Calculated properties

r²SCAN gives intermetallic Y₄Co₃Cu (space group No. 25) a bulk modulus B_0 of 68 GPa.
r²SCAN predicts that the magnesium titanium nitride Mg₄Ti₇N₁₂ (space group No. 5) has a bulk modulus B_0 of 197 GPa.
HSE predicts that the barium lead phosphide Ba₄PbP (space group No. 123) has a bulk modulus B_0 of 25 GPa.
r2SCAN+rVV10 gives CH3CoNa3O7P2 (space group P21/m) a bulk modulus B_0 of 48 GPa.